## ZrSc4N4 (I4/m, No. 87)
DFT-PBEsol results
shear modulus: 127 GPa
Young's modulus: 308 GPa

## Cs4IrO6 (R-3c)
DFT-r2SCAN results
formation energy: -1.3 eV per atom